First-principles data

PBE+D3(BJ) run on SnBi2P2I2 (space group R3m) finished: conventional cell volume (hexagonal axes) = 599.4 Å³, number of formula units Z = 3
PET-OMat-S (machine-learned potential) run on La2Pd3PtAgGa3 (space group Cm) finished: volume of the conventional unit cell (Z = 4) = 809.4 Å³, volume per atom = 20.24 Å³
EAM (force field) run on Ta2W3 (space group Fmmm) finished: volume of the unit cell (Z = 4) = 332.2 Å³, volume per atom = 16.61 Å³
r2SCAN+rVV10 run on BaSrCu2 (space group P-3m1) finished: cell volume V = 261.0 Å³, number of formula units Z = 2
TM run on Nb2Rh (space group Fmmm) finished: unit-cell volume = 196.7 Å³, number of formula units Z = 4, volume per atom = 16.39 Å³
MS0 run on Na3TeO3F3 (space group R3) finished: unit-cell volume (hexagonal axes) = 399.6 Å³, number of atoms in the cell = 30
DFT-r2SCAN run on Al5GeSe4 (space group P31m) finished: unit cell volume (30 atoms) = 753.0 Å³, volume per atom = 25.10 Å³
SevenNet-l3i5 (machine-learned potential) run on Zr4InSiC2 (space group P-6m2) finished: unit cell volume (Z = 1) = 140.1 Å³